Computed values

chalcopyrite cadmium silicon arsenide
functional: DD-RSH-CAM with spin-orbit coupling
calculated band-gap energy: 1.55 eV
expt.: band gap 1.6 eV (chalcopyrite, 298 K)

trigonal Hf$_2$NbC$_3$ (P$\bar{3}$m1, trigonal)
functional: DFT (r2SCAN)
average volume per atom: 12.0 Å³/atom

2H-CuScO2 (P63/mmc), (10-11) surface, ending in half a plane of Sc over O
functional: DFT (r2SCAN)
energy of the lowest unoccupied surface state below the CBM: 0.79 eV
half the trace of the surface stress tensor (tensile positive): 0.0 N/m

Ag2Ga3Sn (Cmcm)
functional: DFT (r2SCAN)
unscreened Drude ħω_p: 6.12 eV
minimum principal-axis bare plasma energy ħω_p,min: 5.29 eV
position of the lowest plasmon resonance: 12.68 eV
plasmonic quality factor −ε$_1$/ε$_2$ at 633 nm: 1.1
solar-weighted absorptance of an optically thick sample: 19 %
T$_{lum}$ (film thickness 10 nm): 14 %